{"compound": "KEuMnO₃", "space_group": "Cmcm, No. 63", "method": "r2SCAN+U", "volume [Å³ per atom]": 17.7}
{"compound": "MnRh₅Zn₆", "space_group": "Immm, No. 71", "method": "r2SCAN", "largest spin moment within a sphere [μB]": 4.02}
{"compound": "KNa₂Hg₃SbP", "space_group": "R3m, No. 160", "system": "in the unit cell of KNa₂Au₃SbP", "method": "r2SCAN", "remark": "without LO-TO splitting", "top optical phonon [cm⁻¹]": 253}
{"compound": "Tl₂ThSnTe₄", "space_group": "P2/m, No. 10", "method": "r2SCAN+rVV10", "energy above hull [meV/atom]": 10, "cohesive energy [eV/atom]": 3.82, "density [g/cm³]": 7.38, "formation energy with spin-orbit coupling [eV/atom]": -0.719}
{"compound": "Cu₂BeSiTe₄", "space_group": "I-42m, No. 121", "system": "(001)-oriented surface, a half layer of Cu termination above 2 Te, from the bulk band edges", "method": "HSE06", "surface ionization energy [eV]": 4.56}
{"compound": "Fm-3m NbC(100) on Fm-3m Li2O(111)", "method": "r2SCAN+rVV10 with HSE06 band edges", "remark": "this method failed a lab check: a barrier's change between two metals on one substrate", "electron barrier [eV]": 3.81, "hole barrier [eV]": 2.86}
{"compound": "Ca₃Mg₇Rh₄", "space_group": "C2/m, No. 12", "method": "r2SCAN", "nearest neighbours (Mg–Rh) [Å]": 2.62, "nearest neighbours (Ca–Rh) [Å]": 2.97}
{"compound": "amorphous La₂₀Al₂₀O₆₀ (at.%)", "system": "Al-site C, avg. over sites", "method": "r2SCAN", "remark": "the same calculation in HSE06 failed its lab check; a learned potential made the glass", "transition level above valence band (+1/0) [eV]": 3.70, "transition level above valence band (0/-1) [eV]": 2.53, "transition level above valence band (+1/-1) [eV]": 3.11}
{"compound": "BaSnSi₃O₉", "space_group": "P-6c2, No. 188", "system": "Ba-site K", "method": "DD-RSH-CAM", "remark": "further charges may be stable", "transition level above valence band (0/-1) [eV]": 2.42, "transition level below conduction band (0/-1) [eV]": 5.90}
{"compound": "Ti₂Co₃Ga₂", "space_group": "R-3m, No. 166", "method": "r2SCAN", "plasma frequency [eV]": 2.65, "rms Fermi velocity [×10⁵ m/s]": 3.48, "resistivity times mean free path [×10⁻¹⁶ Ω m²]": 25.2, "lowest plasma frequency [eV]": 2.34, "highest plasma frequency [eV]": 2.79, "resistivity times mean free path along best axis [×10⁻¹⁶ Ω m²]": 22.7}
{"compound": "BiCrSnO6", "space_group": "P42nm", "system": "at 300 K", "method": "r2SCAN+U", "lattice thermal conductivity (a) [W/(m K)]": 20, "lattice thermal conductivity (b) [W/(m K)]": 20, "lattice thermal conductivity (c) [W/(m K)]": 22}
{"compound": "Nb3S", "space_group": "I-42m", "method": "r2SCAN", "states at the Fermi level [per eV per atom]": 0.50}